DFT results

cadmium cyanamide in R-3m, shear strain of +1.5% between the [0001] and [11-20] directions
functional: DFT-r2SCAN
lowest optical phonon at the zone centre (negative if imaginary): 195.8 cm⁻¹

Sc3In2Al in P4/mmm
functional: AM05
energy of formation: -0.5 eV/atom

Ta2Ru5AlB2 in P4/mbm
functional: DFT-r2SCAN
states at the Fermi level per eV per atom of its element (Ta 5d): 0.44
states at the Fermi level per eV per atom of its element (Ru 4d): 0.46
states at the Fermi level per eV per atom of its element (Al 3p): 0.090
states at the Fermi level per eV per atom of its element (B 2p): 0.074

In3PAs2 in Imm2, (100)-oriented surface, 4.3 Å slab
functional: DFT-HSE06
surface ionization energy: 5.6 eV